monoclinic AlPS4 (No. 14) was studied in r²SCAN+rVV10, where its magnetization M equals 0.00 μ_B/atom.

monoclinic Ti2Si2O7 (No. 12) was studied in r2SCAN, where its magnetization M equals 0.00 μ_B/atom.

Within WC, FeTe (Fm-3m) (on the lattice of GaTe) is found to have a magnetization M of 1.65 μ_B/atom.

Within r2SCAN, Cr3S4-type Co3Se4 is found to have a magnetization M of 0.00 μ_B/atom.

cubic TiCoIrSi (No. 216) was studied in r2SCAN, where its magnetization M equals 0.50 μ_B/atom.

Within r2SCAN, triclinic AuNp(PO4)2 (No. 2) is found to have a magnetization M of 0.17 μ_B/atom.

monoclinic K2NpPuS4 (No. 10) was studied in r²SCAN+rVV10, where its magnetization M equals 1.12 μ_B/atom.

rhombohedral TaRu2CrN4 (No. 160) was studied in r2SCAN, where its magnetization M equals 0.38 μ_B/atom.